According to HSE06 hybrid DFT, AsBiRh2S2 (P21, no. 4) has a theoretical smallest direct gap of 1.639 eV and a hole mass (harmonic mean over directions) of 0.348 m_e.

At the r²SCAN+rVV10 and r²SCAN level, Cu3NbSeTe3 (R3m, no. 160) shows a mean longitudinal polar phonon of 21 meV.